Computed values

| compound | space group | method | electronic permittivity by r2SCAN | measured |
|---|---|---|---|---|
| sapphire (Al$_{2}$O$_{3}$) | - | r²SCAN | 3.05 | electronic permittivity 3.1 (single crystal, 300 K) |
| NaScSe2 | P21/m | r²SCAN | 6.41 | - |
| hexagonal NaSiBO$_{4}$ | P6$_{3}$ | r²SCAN | 2.52 | - |
| NaLiZnSe2 | Amm2 | r²SCAN | 4.76 | - |